Computed values

## Ti$_{6}$MnTe$_{2}$ (P-62m)
r2SCAN results
remark: metallic, and in good metals electrons carry most of the heat
B/G ratio: 2.13
longitudinal wave velocity: 5.44 km/s
sound velocity v$_{T}$ (shear mode): 2.92 km/s
Debye-averaged speed of sound: 3.26 km/s
Θ$_{D}$: 373 K
theoretical minimum κ$_{L}$: 0.93 W/mK

## La$_{2}$FeZn$_{2}$Ge$_{4}$ (I4/mmm)
r2SCAN results
remark: metallic, and in good metals electrons carry most of the heat
B/G ratio: 1.85
longitudinal wave velocity: 4.39 km/s
sound velocity v$_{T}$ (shear mode): 2.46 km/s
Debye-averaged speed of sound: 2.74 km/s
Θ$_{D}$: 301 K
theoretical minimum κ$_{L}$: 0.71 W/mK

## Ca$_{5}$Sn$_{2}$Bi (I4/mcm)
r2SCAN results
B/G ratio: 1.31
longitudinal wave velocity: 4.14 km/s
sound velocity v$_{T}$ (shear mode): 2.55 km/s
Debye-averaged speed of sound: 2.81 km/s
Θ$_{D}$: 264 K
theoretical minimum κ$_{L}$: 0.51 W/mK

## La$_{8}$Co$_{3}$Rh (Cm)
r2SCAN results
remark: metallic, and in good metals electrons carry most of the heat
B/G ratio: 2.21
longitudinal wave velocity: 2.94 km/s
sound velocity v$_{T}$ (shear mode): 1.56 km/s
Debye-averaged speed of sound: 1.74 km/s
Θ$_{D}$: 161 K
theoretical minimum κ$_{L}$: 0.33 W/mK

## YSc$_{5}$In$_{6}$ (Immm)
r2SCAN results
remark: metallic, and in good metals electrons carry most of the heat
B/G ratio: 1.87
longitudinal wave velocity: 4.43 km/s
sound velocity v$_{T}$ (shear mode): 2.48 km/s
Debye-averaged speed of sound: 2.76 km/s
Θ$_{D}$: 289 K
theoretical minimum κ$_{L}$: 0.65 W/mK

## GeAs2Se4 (R-3m)
r2SCAN+rVV10 results
B/G ratio: 1.50
longitudinal wave velocity: 3.84 km/s
sound velocity v$_{T}$ (shear mode): 2.28 km/s
Debye-averaged speed of sound: 2.52 km/s
Θ$_{D}$: 265 K
theoretical minimum κ$_{L}$: 0.58 W/mK

## Ca$_{3}$Pt$_{3}$Al (Cmcm)
r2SCAN results
remark: metallic, and in good metals electrons carry most of the heat
B/G ratio: 2.41
longitudinal wave velocity: 3.88 km/s
sound velocity v$_{T}$ (shear mode): 2.01 km/s
Debye-averaged speed of sound: 2.25 km/s
Θ$_{D}$: 239 K
theoretical minimum κ$_{L}$: 0.56 W/mK

## Ca$_{2}$Ir$_{3}$Sn (R-3m)
r2SCAN results
remark: metallic, and in good metals electrons carry most of the heat
B/G ratio: 2.61
longitudinal wave velocity: 4.41 km/s
sound velocity v$_{T}$ (shear mode): 2.22 km/s
Debye-averaged speed of sound: 2.49 km/s
Θ$_{D}$: 277 K
theoretical minimum κ$_{L}$: 0.69 W/mK

## Ba$_{2}$GeBiAs (P2$_{1}$/m)
r2SCAN+rVV10 results
remark: metallic, and in good metals electrons carry most of the heat
B/G ratio: 2.91
longitudinal wave velocity: 2.64 km/s
sound velocity v$_{T}$ (shear mode): 1.28 km/s
Debye-averaged speed of sound: 1.44 km/s
Θ$_{D}$: 130 K
theoretical minimum κ$_{L}$: 0.26 W/mK

## Y$_{5}$AgS$_{4}$ (C2/m)
r2SCAN results
remark: metallic, and in good metals electrons carry most of the heat
B/G ratio: 1.89
longitudinal wave velocity: 5.35 km/s
sound velocity v$_{T}$ (shear mode): 2.98 km/s
Debye-averaged speed of sound: 3.32 km/s
Θ$_{D}$: 352 K
theoretical minimum κ$_{L}$: 0.80 W/mK

## Sc$_{5}$NiPt$_{4}$ (P4/mmm)
r2SCAN results
remark: metallic, and in good metals electrons carry most of the heat
B/G ratio: 3.13
longitudinal wave velocity: 4.47 km/s
sound velocity v$_{T}$ (shear mode): 2.12 km/s
Debye-averaged speed of sound: 2.38 km/s
Θ$_{D}$: 274 K
theoretical minimum κ$_{L}$: 0.72 W/mK

## ScPd$_{5}$Te (P4/mmm)
r2SCAN results
remark: metallic, and in good metals electrons carry most of the heat
B/G ratio: 3.19
longitudinal wave velocity: 4.49 km/s
sound velocity v$_{T}$ (shear mode): 2.11 km/s
Debye-averaged speed of sound: 2.37 km/s
Θ$_{D}$: 273 K
theoretical minimum κ$_{L}$: 0.72 W/mK

## Ba$_{2}$MgAsP (Cmc2$_{1}$)
r2SCAN+rVV10 results
B/G ratio: 1.70
longitudinal wave velocity: 4.08 km/s
sound velocity v$_{T}$ (shear mode): 2.34 km/s
Debye-averaged speed of sound: 2.60 km/s
Θ$_{D}$: 246 K
theoretical minimum κ$_{L}$: 0.49 W/mK

## Mg$_{3}$NiIr$_{2}$In$_{3}$ (P-62m)
r2SCAN results
remark: metallic, and in good metals electrons carry most of the heat
B/G ratio: 2.47
longitudinal wave velocity: 4.30 km/s
sound velocity v$_{T}$ (shear mode): 2.20 km/s
Debye-averaged speed of sound: 2.47 km/s
Θ$_{D}$: 284 K
theoretical minimum κ$_{L}$: 0.72 W/mK

## La$_{3}$RhPd$_{2}$In$_{2}$Sn (Amm2)
r2SCAN results
remark: metallic, and in good metals electrons carry most of the heat
B/G ratio: 3.00
longitudinal wave velocity: 3.82 km/s
sound velocity v$_{T}$ (shear mode): 1.84 km/s
Debye-averaged speed of sound: 2.07 km/s
Θ$_{D}$: 214 K
theoretical minimum κ$_{L}$: 0.50 W/mK

## gadolinium calcium oxyborate (Cm)
r2SCAN results
B/G ratio: 2.45
longitudinal wave velocity: 6.65 km/s
sound velocity v$_{T}$ (shear mode): 3.42 km/s
Debye-averaged speed of sound: 3.83 km/s
Θ$_{D}$: 491 K
theoretical minimum κ$_{L}$: 1.4 W/mK